* Sr5Fe4MoO15 (strontium iron molybdenum oxide) in #12: r2SCAN+U B/G 1.87, longitudinal acoustic velocity 7.04 km/s, transverse speed of sound 3.93 km/s, average elastic wave velocity vm 4.38 km/s, Debye temperature 571 K, lower limit of lattice thermal conductivity 1.6 W/(m·K)
* Gd on InAlP2(001): DFT-r2SCAN specific interface energy γi -2.85 J/m2
* BaFe2Se4 in I4/m: SevenNet-0 (machine-learned potential) (remark: not the ground state) average volume per atom 24.4 A^3/atom
* Ba2ZnAs2 (barium zinc arsenide) in #72: DFT-r2SCAN computed bandgap 0.96 eV
* Cs5HF4 in I4/m, (110) surface, 20.1 Å film: DFT-HSE06 surface ionization potential (IP) 3.63 eV
* La-Pt-Ga compound La2PtGa5 in #63: DFT-r2SCAN La 5d orbital occupancy per atom 2.0, EF-referenced center of mass of the occupied La 5d partial DOS -2.69 eV, La 4f orbital occupancy per atom 0.2, EF-referenced center of mass of the occupied La 4f partial DOS -1.73 eV, Pt 5d orbital occupancy per atom 9.0, EF-referenced center of mass of the occupied Pt 5d partial DOS -3.37 eV
* SrRhAlSi2 (strontium rhodium aluminum silicide) in #119: DFT-r2SCAN small-sphere absorption in water over the 400–700 nm range 15 μm²/μm³, small-sphere absorption in water over the 700–1350 nm range 6.7 μm²/μm³
* Zr2W4Al3C3 (zirconium tungsten aluminum carbide) in #15: DFT-r2SCAN elastic constant C44 114 GPa, elastic constant C55 114 GPa, elastic constant C66 137 GPa, elastic constant C15 4.2 GPa, elastic constant C25 0.3 GPa, elastic constant C35 -2.6 GPa
* HfFe4Rh in F-43m: DFT-r2SCAN L* 83, redness (a*) 0.00, CIELAB b* 7, CIE 1976 a,b chroma 7
* LiSm2OsO6 in P21/c: DFT-r2SCAN minimum Os–O interatomic distance 1.96 Å, minimum Li–O interatomic distance 2.05 Å, minimum Sm–O interatomic distance 2.31 Å
* AgRb2As3Se6 in #14, N substituting for Se, 4e Wyckoff site, (x, y, z) = (0.22, 0.11, 0.92): DFT-HSE06 (0/-1) acceptor level above the valence band 0.51 eV, (0/-1) acceptor level below the conduction band 1.63 eV
* Ti-Ni-Au compound TiNi3Au2 in #65, keeping the TiPd3Au2 lattice: DFT-HSE06 average DOS within approximately ±0.2 eV of the Fermi level 0.370 states/eV per atom